Q: What does r2SCAN+U and HSE06 give for cubic Ba₂MnSnO₆ (Fm-3m, #225)?
A: The static dielectric constant κ is 21.2.

Task: estimate the HSE result for monoclinic Na₂AgF₆ (P2₁/c, #14).
Answer: computed minimum direct energy gap 2.36 eV

Q: What does r2SCAN+rVV10 give for monoclinic Ag₂MgSn₂Cl₈ (C2/m, #12)?
A: The formation energy per atom is -1.23 eV/atom.

Task: estimate the HSE06+D3 result for monoclinic benzene (C₆H₆) (P2₁/c, #14).
Answer: unit-cell edge length a 5.626 Å, b-axis length 5.558 Å, unit-cell edge length c 7.849 Å, ρ_calc 1.134 g cm⁻³, mean nearest-neighbor separation 1.083 Å and ∠(a, c) of the conventional cell 111.2 °

Task: estimate the MACE-MPA-0 (machine-learned potential) result for trigonal In₃Al₃Sb₂As₄ (P3m1, #156).
Answer: volume 28.6 Å3/atom

Task: estimate the PET-OMat-S (machine-learned potential) result for tetragonal CrMoCo₈ (P4/m, #83).
Answer: Voigt–Reuss–Hill shear modulus 103.6 GPa, Hill-averaged Young's modulus 255.8 GPa, elastic constant C11 271.6 GPa, elastic constant C12 87.77 GPa, elastic constant C13 123.2 GPa and elastic constant C33 235.5 GPa

Q: What does r2SCAN+rVV10 give for monoclinic Y₆Sb₃As₂Te (C2/m, #12)?
A: The formation energy per atom is -1.59 eV/atom.

Q: What does r²SCAN give for Ra2BiTaO6 (R-3)?
A: The formation energy per atom is -2.71 eV/atom.

Task: estimate the r2SCAN+rVV10 result for Pt(001) bonded to X1 oxyorthosilicate-structured La₂SiO₅(−101) (remark: this method failed a lab check: a work of adhesion's change between two substrates).
Answer: work of separation 1.21 J/m2, min(W_sep, 2γ_metal) 1.21 J/m2 and contact angle 121 °

Q: What does r2SCAN+rVV10 give for monoclinic C₄H₁₂Br₄PtS₂ (P2₁/c, #14)?
A: The shortest C–H bond length is 1.09 Å, the shortest C–S bond length is 1.79 Å, the shortest Pt–S bond length is 2.37 Å and the shortest Pt–Br bond length is 2.49 Å.

Q: What does vdW-DF-cx give for the (001) surface of In2HfO5 (Cmcm) (16.1 Å film)?
A: The surface ionisation energy is 6.02 eV.

Task: estimate the r²SCAN result for orthorhombic BaLaON (Pca2₁, #29) (at 600 K).
Answer: median velocity of phonons carrying heat along the best-conducting direction 1.9 km s⁻¹ and median phonon scattering time for heat-carrying modes in the direction of best heat conduction 3.7 ps

Task: estimate the r²SCAN result for the (110) face of orthorhombic BaSi₆N₈ (Imm2, #44) (half a layer of Ba termination above N).
Answer: occupied surface-state level above the bulk VBM 0.12 eV, E_CBM − ESS (lowest unoccupied surface state) 0.79 eV and mean of the two principal surface stresses (tension positive) -0.8 N/m

Task: estimate the BEEF-vdW result for a neutral vacant thallium site (VTl) in triclinic TlGeF₂Br (P-1, #2) (30-atom cell).
Answer: total spin magnetic moment of the cell 0.999 μ_B and maximum site-projected spin moment 0.244 μ_B

Q: What does HSE give for Sr2UNiO6 (Fm-3m)?
A: The computed band-gap energy is 2.92 eV.

Task: estimate the r²SCAN result for tetragonal Li₂CaHfF₈ (I-4, #82).
Answer: average Bader volume per Li atom 3.1 Å3, average Bader volume per Ca atom 11.0 Å3, average Bader volume per Hf atom 9.2 Å3 and average Bader volume per F atom 13.7 Å3